Calculations on monoclinic AlGaO3 with DFT-r2SCAN yield a mass density of 4.89 g/cm^3, an energy relative to the most stable decomposition products of 2 meV atom⁻¹ and an energy of cohesion of 5.69 eV per atom.
Calculations on intermetallic Ca2FeRh3 (R-3m) with DFT-PBEsol (remark: not the ground state) yield a mass density of 7.260 g/cm^3, a nearest-neighbor distance averaged over all atoms of 2.675 Å, a lattice parameter a of 5.419 Å, a unit-cell parameter c of 12.00 Å and an average nearest-neighbor distance at the 6-coordinate Fe site of 2.539 Å.
Calculations on MgHf3N4 (I4/mmm) with DFT-r2SCAN yield a mass density of 11.34 g/cm^3, an energy relative to the most stable decomposition products of 15 meV atom⁻¹, an energy of cohesion of 6.81 eV per atom and a density of states at the Fermi level of 0.20 per eV per atom.
Calculations on Na3Sr2Th3F18 (I-43m) with DFT-r2SCAN yield a mass density of 5.63 g/cm^3, an energy relative to the most stable decomposition products of 31 meV atom⁻¹ and an energy of cohesion of 5.56 eV per atom.
With r²SCAN+rVV10, we obtain for melt-quenched amorphous Sb48Te35Se17 (remark: a learned potential made the glass) a ρ of 5.743 g/cm^3, an elastic modulus of 21.589 GPa, a mean coordination number (MCN) of 2.640, an average bond length of 2.837 Å and an E_form of -0.035 eV per atom.
With r²SCAN+rVV10, we obtain for Cs3Bi4 (Immm) a mass density of 5.90 g/cm^3, an energy of cohesion of 2.22 eV per atom and a density of states at the Fermi level of 0.35 per eV per atom.
With DFT-PBEsol, we obtain for calcium scandium silicide (CaSc2Si2) (Cmce) a mass density of 2.95 g/cm^3 and a density of states at the Fermi level of 0.72 per eV per atom.
Calculations on intermetallic Nb2RuCu (Cmmm) with DFT-r2SCAN yield a mass density of 9.483 g/cm^3, a nearest-neighbor distance averaged over all atoms of 2.752 Å, a lattice parameter a of 5.554 Å, a unit-cell parameter b of 7.374 Å, a unit-cell parameter c of 2.996 Å and an average nearest-neighbor distance at the 12-coordinate Nb site of 2.797 Å.
With r²SCAN+rVV10, we obtain for melt-quenched amorphous Ta2O5-TiO2-Nb2O5 (41.2 mol% Ta2O5 and 5.9 mol% Nb2O5, balance TiO2) (remark: a learned potential made the glass) a ρ of 6.203 g/cm^3, an elastic modulus of 89.148 GPa, a mean number of nearest neighbours around a cation of 5.565, an average bond length of 1.943 Å and an E_form of -3.082 eV per atom.
Calculations on amorphous Zn78W15In7 oxide with r²SCAN+rVV10 (remark: a learned potential made the glass) yield a ρ of 6.23 g/cm^3.
With DFT-r2SCAN, we obtain for actinium phosphide (AcP) (R-3m) a mass density of 6.79 g/cm^3, an energy relative to the most stable decomposition products of 48 meV atom⁻¹ and an energy of cohesion of 5.17 eV per atom.
Calculations on lanthanum palladium telluride (La5PdTe4) (I4/m) with DFT-r2SCAN yield a mass density of 6.55 g/cm^3, an energy relative to the most stable decomposition products of 34 meV atom⁻¹, an energy of cohesion of 4.89 eV per atom and a density of states at the Fermi level of 0.80 per eV per atom.
Calculations on intermetallic CuAuAgIn (P42/mmc) with DFT-r2SCAN yield a mass density of 11.86 g/cm^3, a nearest-neighbor distance averaged over all atoms of 2.836 Å, a lattice parameter a of 4.011 Å, a unit-cell parameter c of 8.409 Å and an average nearest-neighbor distance at the 12-coordinate Cu site of 2.883 Å.
With DFT-r2SCAN, we obtain for titanium tantalum sulfide (Ti15TaS32) (R-3m) a mass density of 3.37 g/cm^3, an energy relative to the most stable decomposition products of 12 meV atom⁻¹, an energy of cohesion of 5.07 eV per atom and a density of states at the Fermi level of 0.13 per eV per atom.
With DFT-r2SCAN, we obtain for intermetallic Ni2Ga3 (P-3m1) a mass density of 7.98 g/cm^3, an energy relative to the most stable decomposition products of -41 meV atom⁻¹, an energy of cohesion of 3.99 eV per atom and a density of states at the Fermi level of 0.26 per eV per atom.
With r²SCAN+rVV10, we obtain for melt-quenched amorphous Al2O3-Nb2O5-HfO2 (34.6 mol% Al2O3 and 22.8 mol% Nb2O5, balance HfO2) (remark: a learned potential made the glass) a ρ of 5.54 g/cm^3.
Calculations on bismuth gallium oxide (BiGaO3) (Pcca) with DFT-r2SCAN yield a mass density of 7.79 g/cm^3, an energy relative to the most stable decomposition products of 16 meV atom⁻¹ and an energy of cohesion of 4.41 eV per atom.
With a learned potential, we obtain for amorphous Si74Sc26 oxynitride with 27% N a ρ of 2.802 g/cm^3, a number density n of 77.111 atoms/nm³ and a mean cation co-ordination number of 4.385.
With DFT-PBEsol, we obtain for TiFe3C (Pm-3m) a mass density of 7.45 g/cm^3, an energy relative to the most stable decomposition products of 43 meV atom⁻¹ and a density of states at the Fermi level of 0.48 per eV per atom.
With r²SCAN+rVV10, we obtain for Pt3Pb2Se2 (Cmcm) a mass density of 12.19 g/cm^3, an energy relative to the most stable decomposition products of -3 meV atom⁻¹, an energy of cohesion of 4.68 eV per atom and a density of states at the Fermi level of 0.20 per eV per atom.
With DFT-PBEsol, we obtain for barium aluminum silicide (BaAl2Si2) (I4/mmm) a mass density of 3.86 g/cm^3, an energy relative to the most stable decomposition products of -67 meV atom⁻¹ and a density of states at the Fermi level of 0.23 per eV per atom.
Calculations on InKCs2Br3Cl (Pm) with DFT-r2SCAN yield a mass density of 3.519 g/cm^3, a nearest-neighbor distance averaged over all atoms of 3.297 Å, a lattice parameter a of 8.435 Å, a unit-cell parameter b of 4.846 Å, a unit-cell parameter c of 8.503 Å and a β (conventional cell) of 109.4 °.
Calculations on iron niobium oxide (FeNb5O14) (P1) with DFT-r2SCAN yield a mass density of 4.53 g/cm^3, an energy relative to the most stable decomposition products of 6 meV atom⁻¹ and an energy of cohesion of 6.56 eV per atom.
With DFT-r2SCAN, we obtain for niobium oxide (Nb7O17) (C2/c) a mass density of 5.29 g/cm^3, an energy relative to the most stable decomposition products of 15 meV atom⁻¹, an energy of cohesion of 6.76 eV per atom and a density of states at the Fermi level of 0.17 per eV per atom.